Simulation summary

DFT-PBEsol run on ThSnSe3 (P21/m) finished: unit-cell volume (10 atoms) = 271.6 Å³
DFT (r2SCAN) run on PbSiGe2 (Amm2) finished: unit cell volume = 417.7 Å³, number of formula units Z = 4, volume per atom = 26.11 Å³
DFT (r2SCAN) run on BaMg3TiN4 (I41/a) finished: conventional cell volume (Z = 16) = 2010 Å³, volume per atom = 13.96 Å³
DFT (r2SCAN) run on Al7P3As3Sb (Imm2) finished: cell volume = 634.2 Å³, number of atoms in the cell = 28
RPBE run on cesium hexafluorohafnate (Cs2HfF6) (P-3m1) finished: volume of the conventional unit cell = 214.1 Å³, number of atoms in the cell = 9, volume per atom = 23.79 Å³
PET-OMat-S (machine-learned potential) run on Ru2Co2Cu3Al7 (P4mm) finished: unit-cell volume (14 atoms) = 180.7 Å³, volume per atom = 12.91 Å³
hybrid DFT (HSE06) run on SrBeSbH (P3m1) finished: unit cell volume = 75.98 Å³, number of atoms in the cell = 4
PET-MAD-S 1.6 (machine-learned potential) run on AuIn (Pm) finished: unit cell volume = 219.4 Å³, number of atoms in the cell = 10